Simulation summary

Ca1 O3 Pd1 (P6$_3$/mmc, no. 194)
functional: r2SCAN meta-GGA
electron band mass: 0.92 m_e

Li1 O4 Pb1 Tl1 (Imma, no. 74)
functional: r2SCAN meta-GGA
electron band mass: 0.33 m_e

C$_{10}$H$_{12}$Br$_4$N$_2$Pb (C2/m, no. 12)
functional: r2SCAN+rVV10
electron band mass: 6.90 m_e

Li1 Na1 O2 (P$\bar{6}$m2, no. 187)
functional: DFT (PBEsol)
electron band mass: 0.66 m_e